Simulation summary

Compound & Symmetry & Method & Result \\
\hline
Cu2NiIrO6 & R3, #146 & HSE06 & calculated minimum direct band gap 0.71 eV \\
TiMo8 & I4/mmm, #139 & r²SCAN & calculated band-gap energy 0.00 eV \\